DFT results

We ran r2SCAN meta-GGA on monoclinic Pt$_3$Rh$_3$Mo$_2$ in Pm and found that its volume of the conventional unit cell is 116.9 Å³ and its number of atoms in the cell is 8.